Simulation summary

SevenNet-l3i5 (machine-learned potential) predicts that tetragonal RbKMgGeO4 (I-4, No. 82) has a bulk modulus B_0 of 54 GPa.
DFT (r2SCAN) predicts that orthorhombic Ti3W2O12 (Pbcn, No. 60) has a bulk modulus B_0 of 62 GPa.
PET-OMat-S (machine-learned potential) gives orthorhombic MgNiZn (Imma, No. 74) a bulk modulus B_0 of 93 GPa.
r2SCAN+rVV10 predicts that Ca6GaSb2 (P-62m) has a bulk modulus B_0 of 38 GPa.